{"formula": "Ta4W2Ru3", "sg": "P-3m1", "xc": "PBEsol+DMFT", "electronic specific heat coefficient [mJ/(mol K²)]": 27.585}
{"formula": "Y₆InSe₃S₂", "sg": "C2/m", "xc": "r2SCAN meta-GGA", "energy above the hull (EAH) [meV per atom]": 48, "cohesive energy [eV/atom]": 5.22, "electronic density of states at the Fermi level N(E_F) [per eV per atom]": 0.44, "bare Sommerfeld coefficient [mJ/(mol K²)]": 12.4, "theoretical density [g/cm^3]": 5.46}